Calculated properties

- MnPdRhS4 (space group Imma): DFT (r2SCAN) elastic constant (C11) 128 GPa, elastic constant (C12) 80.6 GPa, elastic constant (C13) 86.7 GPa, elastic constant (C22) 163 GPa, elastic constant (C23) 91.1 GPa, elastic constant (C33) 130 GPa
- Y7Mg2Co2 (space group Imm2): DFT (r2SCAN) elastic constant (C44) 19.8 GPa, elastic constant (C55) 14.4 GPa, elastic constant (C66) 21.3 GPa
- hexagonal Bi2Ge2Te5: r2SCAN+rVV10 elastic constant (C11) 76.2 GPa, elastic constant (C12) 20.6 GPa, elastic constant (C13) 19.6 GPa, elastic constant (C33) 33.0 GPa, elastic constant (C44) 25.1 GPa, elastic constant (C14) -12.4 GPa
- Ta2CrRu (space group P4/mmm): DFT (r2SCAN) elastic constant (C11) 397 GPa, elastic constant (C12) 217 GPa, elastic constant (C13) 152 GPa, elastic constant (C33) 480 GPa, elastic constant (C44) 94.6 GPa, elastic constant (C66) 168 GPa
- C6H10N2S2 (space group C2/c): r2SCAN+rVV10 elastic constant (C11) 23.7 GPa, elastic constant (C12) 11.2 GPa, elastic constant (C13) 8.7 GPa, elastic constant (C22) 26.9 GPa, elastic constant (C23) 10.6 GPa, elastic constant (C33) 20.1 GPa
- YCuAsO (space group P4/nmm): DFT (r2SCAN) elastic constant (C11) 161 GPa, elastic constant (C12) 65.7 GPa, elastic constant (C13) 74.1 GPa, elastic constant (C33) 86.4 GPa, elastic constant (C44) 31.6 GPa, elastic constant (C66) 60.6 GPa
- ScTaNi2Pt4 (space group Pmm2): DFT (r2SCAN) elastic constant (C44) 71.0 GPa, elastic constant (C55) 70.2 GPa, elastic constant (C66) 74.5 GPa
- LaPtZnGa2 (space group Imm2): DFT (r2SCAN) elastic constant (C11) 158 GPa, elastic constant (C12) 46.3 GPa, elastic constant (C13) 86.9 GPa, elastic constant (C22) 148 GPa, elastic constant (C23) 83.8 GPa, elastic constant (C33) 142 GPa
- IrGaSn3 (space group C2/m): DFT (r2SCAN) elastic constant (C46) -1.3 GPa
- C12H10CoN6O6 (space group P21/c): r2SCAN+rVV10 elastic constant (C11) 29.9 GPa, elastic constant (C12) 3.9 GPa, elastic constant (C13) 36.9 GPa, elastic constant (C22) 16.0 GPa, elastic constant (C23) 13.8 GPa, elastic constant (C33) 115 GPa
- La2MnZn3Ge4 (space group P-4m2): DFT (r2SCAN) elastic constant (C11) 109 GPa, elastic constant (C12) 50.8 GPa, elastic constant (C13) 63.3 GPa, elastic constant (C33) 128 GPa, elastic constant (C44) 49.5 GPa, elastic constant (C66) 34.4 GPa
- Ba5Ca (space group C2/m): DFT (r2SCAN) elastic constant (C44) 10.0 GPa, elastic constant (C55) 6.6 GPa, elastic constant (C66) 9.5 GPa, elastic constant (C15) -2.9 GPa, elastic constant (C25) -0.3 GPa, elastic constant (C35) 2.8 GPa